First-principles data

r²SCAN+U predicts that Magnéli phase tetravanadium heptoxide has a unit cell volume (Z = 2) of 223.3 Å³.
r2SCAN meta-GGA predicts that Li2PdH4 (I4/mmm) has a unit cell volume (Z = 2) of 129.8 Å³.